DFT results

CdZn4Se2Te3 (R3m) was studied in HSE06, where its lowest optical phonon at the zone centre (negative if imaginary) equals 28.41 cm⁻¹.